Simulation summary

HSE06 hybrid DFT gives Sr₂BaBN₃ (P4/mmm) a volume of the unit cell (7 atoms) of 133.5 Å³.
rev-vdW-DF2 predicts that Tl2Sn3Se3Cl2 (Imm2) has a volume of the unit cell (Z = 2) of 580.6 Å³.
HSE06 hybrid DFT gives ZrRhNiCu (Pmmm) a volume of the unit cell (Z = 1) of 55.96 Å³ and a volume per atom of 13.99 Å³.
r2SCAN meta-GGA gives Pr₂MgPtO₆ (P2₁/c) a volume of the unit cell (20 atoms) of 246.8 Å³.